First-principles data

LaSbO4 (space group P2_1/c), N incorporated on the O sublattice, Wyckoff site 4e at 0.26, 0.56, 0.47, growth conditions giving the lowest defect formation energy by r²SCAN with HSE06 band edges -> E_form at the VBM (q = +1) 3.49 eV, E_form at the VBM (q = 0) 3.72 eV, E_form at the VBM (q = -1) 5.80 eV
MgAs2O4 (space group P42/mbc) by r2SCAN -> formation energy -1.8 eV atom⁻¹